First-principles data

hybrid DFT (HSE06) gives Zn$_2$SnSe$_3$S (space group Cm) an average bond length from Se to its 3 closest atoms of 2.500 Å and an average bond length from S to its 3 closest atoms of 2.386 Å.
DFT (r2SCAN) predicts that aluminium tantalate (space group Pbcn) has a separation between the self-trapped electron level and the bottom of the conduction band of 0.91 eV, an energy gain on self-trapping of an excess electron of 0.25 eV and a self-trapping energy E$_{ST}$ of an electron polaron on a metal or metalloid atom of 0.25 eV.
DFT (r2SCAN) gives Zr$_3$CoC (space group Cmcm) a Curie–Weiss temperature of 190 K.
r2SCAN+rVV10 gives Ba2BiSe4 (space group Pbam) a Bi quadrupolar coupling constant C$_Q$ (absolute value) of 226 MHz and a Bi NQR frequency ν$_{NQR}$ (highest line) of 37.7 MHz.
DFT (r2SCAN) gives Cu$_5$ZnAl (space group Cmcm) a mean net atomic charge of Cu from Bader analysis of -0.37 e, a mean net atomic charge of Zn from Bader analysis of 0.20 e and a mean net atomic charge of Al from Bader analysis of 1.67 e.
r2SCAN+rVV10 gives As$_2$Te$_5$ (space group C2/m) (T/K = 300) a median mean free path (MFP) of heat-conducting phonons of 8.1 nm, a median group velocity of heat-carrying phonons of 1.4 km s⁻¹ and a median lifetime of heat-carrying phonons of 6.9 ps.
PET-MAD-S 1.6 (machine-learned potential) gives TaNb$_2$MoC$_4$ (space group P$\bar{1}$) (P$\bar{1}$ ordering) an average volume per atom of 11.1 Å3/atom.
r2SCAN with HSE06 band edges predicts that AlN(10$\bar{1}$0) with a NiBi$_2$ overlayer (remark: this method failed its lab check) has an n-type barrier height of 2.97 eV and a p-type barrier height of 2.63 eV.
r2SCAN+rVV10 gives P63/mmc Nb2AlC(0001) on Pnma SrHfO3(001) a shortest interatomic distance across the interface of 2.06 Å and an interface dipole barrier of 1.81 eV.
r2SCAN+U predicts that Cr2F5 (space group C2/c) (at 300 K) has an upper cut-off frequency enclosing 50% of the integrated spectral thermal conductivity κ(ω) for 100 nm grains of 91 cm⁻¹ and an upper cut-off frequency enclosing 90% of the integrated spectral thermal conductivity κ(ω) for 100 nm grains of 392 cm⁻¹.
DFT (r2SCAN) gives CaB2HfO6 (space group R-3c) a frequency of the lowest Γ-point optical mode (negative values denote imaginary frequencies) of 48.83 cm⁻¹.
r2SCAN+U predicts that Mg$_8$Mo$_{16}$O$_{31}$N (space group Cm) (remark: the magnetic order is undecided) has a largest atomic magnetic moment of 1.75 μ_B and a saturation magnetic polarisation J$_s$ of 0.02 T.
DFT (r2SCAN) gives Lu$_3$SnO (space group Pm$\bar{3}$m) a B$_0$ of 91 GPa.
DFT (r2SCAN) predicts that Rb$_3$EuV$_2$O$_8$ (space group P$\bar{3}$m1) has an effective density of states in the valence band at 300 K of 8.7e+20 per cm³, a ΔE to next VB (same spin) of 0.00 eV and an energy offset to the valence-band maximum of the other spin channel of 0.37 eV.
HSE06 + SOC predicts that Cd$_2$As$_3$I (space group C2/c) has an undoped electrical conductivity over relaxation time along the best-conducting direction at 900 K of 0.0017 ×10¹⁸ per Ω m s, an undoped σ/τ along the second-best conducting axis at 900 K of 0.0012 ×10¹⁸ per Ω m s and an electrical conductivity divided by relaxation time (undoped, third-best conducting axis, 900 K) of 0.00081 ×10¹⁸ per Ω m s.
TASK gives KNaCaSn (space group F$\bar{4}$3m) a CBM effective mass of 0.38 m_0.
SevenNet-l3i5 (machine-learned potential) gives KAg$_2$PSe$_4$ (space group I$\bar{4}$2m) an arithmetic mean of the Voigt and Reuss shear moduli of 7.90 GPa, a Hill Young's modulus E$_H$ of 21.58 GPa, an elastic stiffness constant C$_{11}$ of 45.29 GPa, an elastic stiffness constant C$_{12}$ of 32.57 GPa, an elastic stiffness constant C$_{13}$ of 22.79 GPa and an elastic stiffness constant C$_{33}$ of 23.65 GPa.
DSH gives cesium silver bismuth chloride double perovskite (space group Fm$\bar{3}$m) a theoretical direct band gap of 5.030 eV.
hybrid DFT (HSE06) gives Ba2CuPaS5 (space group Cmc21) a theoretical E$_g$^dir of 1.42 eV, a theoretical band-gap energy (incl. SOC) of 1.39 eV and a theoretical minimum direct band gap with spin-orbit coupling of 1.39 eV.
r2SCAN+rVV10 gives KCe2S6 (space group Immm) a mean net atomic charge of K from Bader analysis of 0.84 e, a mean net atomic charge of Ce from Bader analysis of 1.92 e and a mean net atomic charge of S from Bader analysis of -0.78 e.
DFT-PBEsol predicts that CaCu$_2$O$_2$ (space group I4$_1$/amd) has a CBM effective mass of 0.22 m_0.
r2SCAN + SOC gives valence-band holes in tritin tetroxide (space group P4$_2$/mbc) a 900 K Seebeck coefficient when doped to 1e+18 carriers per cubic centimeter of 758 uV/K, a 900 K Seebeck coefficient when doped to 1e+19 carriers per cubic centimeter of 559 uV/K, a 900 K Seebeck coefficient when doped to 1e+20 carriers per cubic centimeter of 361 uV/K and a 900 K Seebeck coefficient when doped to 1e+21 carriers per cubic centimeter of 165 uV/K.
DFT (r2SCAN) predicts that Mg$_6$NiPt$_5$ (space group Cmmm) has a bandwidth of hyperbolic dispersion of 0.00 eV and an average interband dielectric loss factor ε″ over the 800–2500 nm band of 22.
hybrid DFT (HSE06) gives Li$_3$Sm$_2$DyS$_6$ (space group C2/m) (remark: 4f levels left out) a theoretical E$_{gap}$ of 2.74 eV.